| formula | space group | functional | ε1 at 633 nm | ε″(633 nm) |
|---|---|---|---|---|
| tetragonal Ca2Pd3AgGe4 | P-4m2 | r2SCAN | -12 | 9.5 |
| orthorhombic Ti3RhC | Imma | r2SCAN | 7.1 | 20 |